With HSE, we obtain for SnBaS3 (Cmcm, #63) a theoretical band gap E_g of 0.85 eV.
Calculations on Ti3Zn2Sn (P4/mmm) with HSEsol yield a lowest ω_opt(Γ) (< 0 if imaginary) of 87.91 1/cm.
With HSE, we obtain for AgTiZr2 (P4/mmm, #123) (on the lattice of Zr2TiCu) a mean density of states in a window of roughly ±0.2 eV centred on E_F of 0.601 states/eV per atom.
With r²SCAN, we obtain for HfNp2Na2S6 (C2/m, #12) a hull distance of 43 meV atom⁻¹, a cohesive energy per atom of 5.07 eV atom⁻¹, a ρ of 5.43 g/cm3 and a formation energy per atom including spin-orbit coupling of -1.845 eV atom⁻¹.
With r²SCAN, we obtain for CuMoTi4 (P4/mmm, #123) an absorption cross section per unit volume of a small sphere in water from 400 to 700 nm of 14 μm²/μm³ and an absorption cross section per unit volume of a small sphere in water from 700 to 1350 nm of 4.3 μm²/μm³.
With r2SCAN+rVV10, we obtain for La2GeBr2 (R-3m, #166) (on the lattice of La2SnBr2) a m_h* (harmonic average over directions) of 0.933 m_e.
Calculations on CdKP (P4/nmm, #129) with r2SCAN+rVV10 yield an enthalpy of formation of -0.48 eV atom⁻¹.
Calculations on HgCu2GeTe3S (Cm, #8) with r2SCAN+rVV10 yield an ε_2^inter(3 eV) of 9.9 and an ε_2^inter(5 eV) of 9.0.
With r2SCAN+rVV10 with HSE06 band edges, we obtain for fluorine incorporated on the sulfur sublattice in Cd2SeS (P-4m2, #115) (in the growth that favours it most) (remark: further charges may be stable) a formation energy for E_F in the middle of the band gap of 0.55 eV.
With HSE, we obtain for NiSi (Pmmn) (+4.5% shear strain between [010] and [100]) a lowest ω_opt(Γ) (< 0 if imaginary) of 174.4 1/cm.
With r²SCAN, we obtain for Y2Rh12As7 (P-3) an EFG V_zz (Y) of 0.14 ×10²¹ V/m² and an EFG asymmetry parameter η at the Y site of 0.00.
Calculations on Zn2CuCa2P3 (P63/mmc, #194) with r²SCAN yield a r.m.s. amplitude of thermal vibration of Ca along the c-axis at T = 298 K of 0.089 Å, a u_rms of Ca perpendicular to c at 298 K of 0.088 Å, a r.m.s. amplitude of thermal vibration of Cu along the c-axis at T = 298 K of 0.101 Å, a u_rms of Cu perpendicular to c at 298 K of 0.081 Å, a r.m.s. amplitude of thermal vibration of Zn along the c-axis at T = 298 K of 0.102 Å and a u_rms of Zn perpendicular to c at 298 K of 0.092 Å.